Computed values

r2SCAN gives Cd₂Mg₂SeS₃ (#1) a density of 3.889 g cm⁻³, an average nearest-neighbor distance ⟨d_NN⟩ of 2.495 Å, a unit-cell parameter a of 3.934 Å, a unit-cell edge length b of 6.589 Å, a c-axis lattice parameter of 7.464 Å and a Se–neighbour distance averaged over the 4 closest atoms of 2.587 Å.
r2SCAN predicts that Cs3SCl (Pnma) has a density of 3.23 g cm⁻³, an energy above the lowest-energy combination of other phases of 76 meV atom⁻¹ and an E_coh per atom of 2.82 eV/atom.
r²SCAN+rVV10 gives amorphous 80SnO₂-20ZrO₂ (mol%) (remark: a learned potential made the glass) a density of 6.284 g cm⁻³, an E-modulus of 125.512 GPa, a mean cation coordination number of 5.941, an average bond length of 2.083 Å and an energy of formation of -2.107 eV/atom.
r²SCAN+rVV10 predicts that amorphous TeO2 (remark: a learned potential made the glass) has a density of 5.56 g cm⁻³.
r²SCAN+rVV10 predicts that Nb₂AuSe₄ (#156) has a density of 7.81 g cm⁻³.
r2SCAN predicts that Co₃Si (#194) has a density of 8.05 g cm⁻³, an energy above the lowest-energy combination of other phases of 98 meV atom⁻¹, an E_coh per atom of 4.83 eV/atom and a DOS at the Fermi level of 0.55 per eV per atom.
PBEsol gives LaInGe₂O₇ (#12) a density of 5.563 g cm⁻³, an average nearest-neighbor distance ⟨d_NN⟩ of 1.847 Å, a unit-cell parameter a of 11.07 Å, a unit-cell edge length b of 8.883 Å, a c-axis lattice parameter of 7.123 Å and a conventional-cell β of 119.4 °.
r2SCAN predicts that Cd2Ge3O8 (C2/m) has a density of 6.365 g cm⁻³, an average nearest-neighbor distance ⟨d_NN⟩ of 1.935 Å, a unit-cell parameter a of 10.90 Å, a unit-cell edge length b of 5.856 Å, a c-axis lattice parameter of 4.948 Å and a conventional-cell β of 109.4 °.
r²SCAN+U gives double perovskite MoFeCa₂O₆ a density of 4.66 g cm⁻³.
As measured, Er5Si4 (Pnma) has a density of 7.983 g/cm³ (X-ray). r2SCAN gives Er₅Si₄ (#62) a density of 7.85 g cm⁻³.
r2SCAN predicts that TiZn₂ON₂ (#36) has a density of 5.19 g cm⁻³, an energy above the lowest-energy combination of other phases of 2 meV atom⁻¹ and an E_coh per atom of 4.59 eV/atom.
Measurements on InP (F-43m) find a density of 4810 kg/m³ (zincblende, 298 K) and a cohesive energy of 3.36 eV per atom (zincblende). r2SCAN predicts that zinc-blende InP (F-43m) has a density of 4.70 g cm⁻³, an energy above the lowest-energy combination of other phases of -281 meV atom⁻¹ and an E_coh per atom of 3.27 eV/atom.